First-principles data

- NaBa3Sc2InAs2O5 in I-4m2, light: sun, lifetime: 1, gap: HSE06, bands: semilocal: AMSET (on r2SCAN's bands) μ_e in the photovoltaic cell 51.0 cm² V⁻¹ s⁻¹, μ_h in the photovoltaic cell 12.9 cm² V⁻¹ s⁻¹
- orthorhombic ZrCs2Se3 in Cmcm, no. 63: AMSET (on r2SCAN's bands) μ_e in the photovoltaic cell 6.6 cm² V⁻¹ s⁻¹, μ_h in the photovoltaic cell 8.9 cm² V⁻¹ s⁻¹